Q: What does r2SCAN+rVV10 give for Ba2Zr3S8 (C2/m)?
A: The unit cell volume is 711.4 Å³, the number of atoms in the cell is 26 and the volume per atom is 27.36 Å³.

Task: estimate the GFN1-xTB (tight binding) result for brookite titania.
Answer: conventional cell volume 230.7 Å³ and number of atoms in the cell 24